Computed values

crystal	symmetry	functional	result
YTiFe11C	Imm2	DFT (r2SCAN)	energy above hull 85 meV/atom; cohesive energy 4.90 eV/atom; states at Fermi level 0.45 per eV per atom; unenhanced Sommerfeld coefficient 14.8 mJ/(mol K²); density 7.08 g/cm³
MnGeS₃	P2₁/c	r²SCAN+rVV10	vibrational entropy (50 K) 18.0 J/(mol K); vibrational entropy (100 K) 50.0 J/(mol K); vibrational entropy (200 K) 107.5 J/(mol K); vibrational entropy (298 K) 149.5 J/(mol K); vibrational entropy (600 K) 231.5 J/(mol K); vibrational entropy (1000 K) 294.0 J/(mol K)
Pt₁₄MoV	Imm2	PBEsol+DMFT	electronic heat capacity coefficient γ 63.92 mJ/(mol K²)
Cd₂MgO₃	P-3m1	DFT (r2SCAN)	isochoric heat capacity (50 K) 21.6 J/(mol K); isochoric heat capacity (100 K) 58.8 J/(mol K); isochoric heat capacity (200 K) 107.4 J/(mol K); isochoric heat capacity (298 K) 127.2 J/(mol K); isochoric heat capacity (600 K) 143.4 J/(mol K); isochoric heat capacity (1000 K) 147.6 J/(mol K)
Sn₁₃Pt₄Ca₇	P4/m	DFT (r2SCAN)	energy above hull 32 meV/atom; cohesive energy 4.01 eV/atom; states at Fermi level 0.43 per eV per atom; unenhanced Sommerfeld coefficient 24.2 mJ/(mol K²); density 7.08 g/cm³; formation energy with spin-orbit coupling -0.677 eV/atom
InSr₄P	P4/mmm	DFT (r2SCAN)	energy above hull 76 meV/atom; cohesive energy 2.84 eV/atom; states at Fermi level 0.45 per eV per atom; unenhanced Sommerfeld coefficient 6.36 mJ/(mol K²); density 3.59 g/cm³
AuSr₄N₂	Cmcm	r²SCAN+rVV10	energy above hull 76 meV/atom; cohesive energy 3.70 eV/atom; states at Fermi level 0.35 per eV per atom; unenhanced Sommerfeld coefficient 5.74 mJ/(mol K²); density 5.61 g/cm³; formation energy with spin-orbit coupling -0.668 eV/atom
ZrTa2Sn	Cmcm	DFT (r2SCAN)	energy above hull 56 meV/atom; cohesive energy 6.49 eV/atom; states at Fermi level 0.59 per eV per atom; unenhanced Sommerfeld coefficient 5.56 mJ/(mol K²); density 11.6 g/cm³; formation energy with spin-orbit coupling -0.277 eV/atom
PtTi₂N	Cmcm	DFT (r2SCAN)	energy above hull 22 meV/atom; cohesive energy 6.41 eV/atom; states at Fermi level 0.46 per eV per atom; unenhanced Sommerfeld coefficient 4.32 mJ/(mol K²); density 10.02 g/cm³; formation energy with spin-orbit coupling -1.452 eV/atom
Sc5MgIn3	P63/mcm	DFT (r2SCAN)	energy above hull 0.0 meV/atom; cohesive energy 3.69 eV/atom; states at Fermi level 0.49 per eV per atom; unenhanced Sommerfeld coefficient 10.44 mJ/(mol K²); density 4.81 g/cm³
Cr₄As₃P	Pmm2	DFT (r2SCAN)	energy above hull 10 meV/atom; cohesive energy 3.68 eV/atom; states at Fermi level 0.33 per eV per atom; unenhanced Sommerfeld coefficient 6.16 mJ/(mol K²); density 5.94 g/cm³
Zn₄Au₃Mg₂	C2/m	DFT (r2SCAN)	energy above hull 62 meV/atom; cohesive energy 2.47 eV/atom; states at Fermi level 0.20 per eV per atom; unenhanced Sommerfeld coefficient 4.32 mJ/(mol K²); density 10.46 g/cm³; formation energy with spin-orbit coupling -0.310 eV/atom